formula	symmetry	method	remark	result
Cs2NaInBr6	No. 225	HSEsol	-	unit cell volume (Z = 4) 1351 Å³; volume per atom 33.77 Å³
Sc2ZrIn	No. 123	MS0	-	unit cell volume 92.98 Å³; number of atoms in the cell 4
RaTcO3	No. 166	DFT (r2SCAN)	-	cell volume (hexagonal axes) 663.3 Å³; number of formula units Z 9; volume per atom 14.74 Å³
CsGaGe5AsTe	No. 38	DFT (r2SCAN)	-	unit cell volume 494.3 Å³; number of atoms in the cell 18
TiSiO4	No. 82	DFT (r2SCAN)	-	volume of the unit cell (Z = 2) 247.7 Å³
Pd7Co	No. 139	DFT-PBEsol	not the ground state	unit-cell volume (16 atoms) 226.4 Å³
ordered HgS0.75Te0.25	No. 38	optB86b-vdW	-	cell volume V 456.9 Å³; number of atoms in the cell 16
NbIn3	No. 69	DFT-PBEsol	-	cell volume V (16 atoms) 324.8 Å³
Ti3Cr3Al2C4	No. 164	DFT-PBEsol	-	cell volume (Z = 1) 132.5 Å³; volume per atom 11.04 Å³
rhombohedral Cr2Se3	-	DFT-PBE	-	unit-cell volume (hexagonal axes, 30 atoms) 592.2 Å³
Pt5NiZn4	No. 123	MACE-MPA-0 (machine-learned potential)	-	cell volume 143.3 Å³; number of formula units Z 1
Rb4Au7Sn2	No. 166	DFT-PBEsol	-	unit cell volume (hexagonal axes) 1160 Å³; number of atoms in the cell 39